Calculated properties

When ScZr3F15 [R-3c] is calculated with DFT (r2SCAN), the root-mean-square displacement of scandium along the c axis at 298 K is 0.076 angstrom, the root mean square atomic displacement (Sc, ⊥ c, 298 K) is 0.066 angstrom, the root-mean-square displacement of zirconium along the c axis at 298 K is 0.056 angstrom, the root mean square atomic displacement (Zr, ⊥ c, 298 K) is 0.063 angstrom, the root-mean-square displacement of fluorine along the c axis at 298 K is 0.103 angstrom and the root mean square atomic displacement (F, ⊥ c, 298 K) is 0.108 angstrom.